Calculated properties

According to ensemble Monte Carlo (on r2SCAN's valleys corrected by HSE06, with an input set by hand), Cu2MgSiSe2S2 (space group C2) (bands: hse06, direction: fastest, kelvin: 300, field: 100, length: 50, height: 0.225) (remark: with an input chosen by hand) has an electron ⟨v⟩ over the first 50 nm travelled at F = 100 kV/cm of 1.04 10⁷ cm/s and a MC-simulated electron mobility μn along the applied field of 700 cm2/V·s.

According to ensemble Monte Carlo (on r2SCAN's valleys corrected by HSE06), the aluminum sulfide Al2S3 (space group R-3c) (remark: with couplings borrowed from higher states) has an electron ⟨v⟩ over the first 50 nm travelled at F = 100 kV/cm of 0.90 10⁷ cm/s and an electron drift velocity at 100 kV/cm of 0.94 10⁷ cm/s.